DFT results

LaTiAs₂ (space group R-3m) by r²SCAN => energy above hull 125 meV/atom, cohesive energy 4.91 eV/atom, states at Fermi level 0.46 per eV per atom, unenhanced Sommerfeld coefficient 4.36 mJ/(mol K²), density 6.16 g/cm³
LaSb₂P (space group Pm) by r²SCAN+rVV10 => energy above hull 61 meV/atom, cohesive energy 4.19 eV/atom, states at Fermi level 0.012 per eV per atom, unenhanced Sommerfeld coefficient 0.12 mJ/(mol K²), density 6.24 g/cm³, formation energy with spin-orbit coupling -0.848 eV/atom
La₅Ni (space group Cm) by r²SCAN => energy above hull 59 meV/atom, cohesive energy 4.10 eV/atom, states at Fermi level 1.00 per eV per atom, unenhanced Sommerfeld coefficient 14.10 mJ/(mol K²), density 6.22 g/cm³
SrZnIn₄ (space group Cmcm) by r²SCAN => energy above hull 43 meV/atom, cohesive energy 2.45 eV/atom, states at Fermi level 0.33 per eV per atom, unenhanced Sommerfeld coefficient 4.62 mJ/(mol K²), density 6.59 g/cm³
Zr2W3Si4 (space group P21/c) by r²SCAN => energy above hull 13 meV/atom, cohesive energy 6.55 eV/atom, states at Fermi level 0.52 per eV per atom, unenhanced Sommerfeld coefficient 11.16 mJ/(mol K²), density 10.01 g/cm³, formation energy with spin-orbit coupling -0.543 eV/atom
Hf₂CrNi (space group P4/mmm) by r²SCAN => energy above hull 120 meV/atom, cohesive energy 5.35 eV/atom, states at Fermi level 0.83 per eV per atom, unenhanced Sommerfeld coefficient 7.80 mJ/(mol K²), density 11.85 g/cm³, formation energy with spin-orbit coupling -0.141 eV/atom
Ta₂RhC (space group R-3m) by r²SCAN => energy above hull 114 meV/atom, cohesive energy 7.82 eV/atom, states at Fermi level 0.43 per eV per atom, unenhanced Sommerfeld coefficient 4.08 mJ/(mol K²), density 14.33 g/cm³, formation energy with spin-orbit coupling -0.580 eV/atom
Ca₃IrAl₃Ge₂ (space group P-62m) by r²SCAN => energy above hull 75 meV/atom, cohesive energy 4.25 eV/atom, states at Fermi level 0.70 per eV per atom, unenhanced Sommerfeld coefficient 14.85 mJ/(mol K²), density 4.94 g/cm³, formation energy with spin-orbit coupling -0.700 eV/atom